DFT results

Mg<sub>2</sub>CuGaSe<sub>4</sub> [I-42m], +2.4% uniaxial strain along [110]
functional: r2SCAN meta-GGA
average strain perpendicular to the loading direction: -0.734 %

Ni<sub>3</sub>In<sub>4</sub>Sn [P4mm], +1.5% uniaxial strain along [110]
functional: r2SCAN meta-GGA
average strain perpendicular to the loading direction: -0.570 %